[DFT (LDA)] monoclinic Pt2Ag3NiIr (No. 8) (remark: doubtful: it includes the strain energy of another functional's geometry): enthalpy of formation = 0.26 eV per atom
[BEEF-vdW] CdGa2Se3Te (P1): enthalpy of formation = -0.56 eV per atom
[r2SCAN+rVV10] triclinic C15H10BrFO2S (No. 2): enthalpy of formation = -0.14 eV per atom
[DFT (r2SCAN)] monoclinic NbHoO4 (No. 15): enthalpy of formation = -3.49 eV per atom
[DFT (r2SCAN)] orthorhombic Ba2Li5As3 (No. 36): enthalpy of formation = -0.99 eV per atom
[r2SCAN+rVV10] triclinic C16H11ClN2OS2 (No. 2): enthalpy of formation = 0.00 eV per atom
[DFT (r2SCAN)] trigonal Pt2SrO6 (No. 162): enthalpy of formation = -1.15 eV per atom
[DFT-PBEsol] Pb5SSe3Te (I4mm): enthalpy of formation = -0.48 eV per atom
[DFT (r2SCAN)] orthorhombic Mn3MoW2B4 (No. 38): enthalpy of formation = -0.42 eV per atom
[HSE06+D3(BJ)] trigonal WSSe (No. 156) (remark: doubtful: it includes the strain energy of another functional's geometry): enthalpy of formation = -0.78 eV per atom
[DFT (LDA)] tetragonal AlNi2Mg (No. 123): enthalpy of formation = -0.40 eV per atom
[DFT (r2SCAN)] monoclinic AlCuGeSiN4 (No. 7): enthalpy of formation = -0.77 eV per atom
[r2SCAN+rVV10] monoclinic Tl6Te3S (No. 12): enthalpy of formation = -0.30 eV per atom
[DFT (r2SCAN)] RaGdB12 (P4/mmm): enthalpy of formation = -0.45 eV per atom
[DFT (r2SCAN)] orthorhombic NbBa3F10 (No. 63): enthalpy of formation = -3.94 eV per atom
[DFT (r2SCAN)] monoclinic Ba2Ta6O21Se2 (No. 12): enthalpy of formation = -2.79 eV per atom
[DFT (r2SCAN)] monoclinic MoTaTi (No. 12): enthalpy of formation = -0.13 eV per atom
[PET-OMAD-S (machine-learned potential)] orthorhombic Bi2La3Se (No. 71): enthalpy of formation = -1.23 eV per atom
[DFT (r2SCAN)] trigonal Al4Zr16C13S7 (No. 156): enthalpy of formation = -1.20 eV per atom
[r2SCAN+U] Hf2MoO6 (P-1): enthalpy of formation = -3.21 eV per atom
[BEEF-vdW] tetragonal Nb5Ge3: enthalpy of formation = -0.46 eV per atom
[DFT (LDA)] cubic NaBrO3 (No. 198): enthalpy of formation = -0.82 eV per atom; vs experiment: formation enthalpy = -334.09 kJ/mol (298 K)
[DFT (r2SCAN)] tetragonal Ag2Pt5Mg (No. 139): enthalpy of formation = -0.30 eV per atom
[r2SCAN+U] monoclinic RuTi2O5 (No. 15): enthalpy of formation = -2.61 eV per atom